Simulation summary

Crystal	Space group	Method	Result
L10 FeNi	P4/mmm	PET-OMat-S (machine-learned potential)	unit-cell volume (2 atoms) 22.39 Å³
HAlSe₂	Cm	PET-OMAD-S (machine-learned potential)	volume of the unit cell 152.6 Å³; number of atoms in the cell 8
RbMnFeF₆	Imma	r2SCAN+U	volume of the conventional unit cell 584.6 Å³; number of atoms in the cell 36; volume per atom 16.24 Å³
SnCdSe2	P4/mmm	PBE	unit-cell volume (Z = 1) 102.4 Å³
Mg₂Al₂O₅	Ima2	r2SCAN	volume of the conventional unit cell (Z = 4) 348.0 Å³
InScZnO₄	R3m	PET-MAD-S 1.6 (machine-learned potential)	unit cell volume (hexagonal axes, Z = 3) 264.3 Å³; volume per atom 12.58 Å³
Fe5Al4Si	P4/mmm	optB88-vdW	unit cell volume (Z = 1) 115.1 Å³
Cs₂Mo₃Sb₃	P6̄m2	r2SCAN+rVV10	volume of the conventional unit cell 513.6 Å³; number of atoms in the cell 16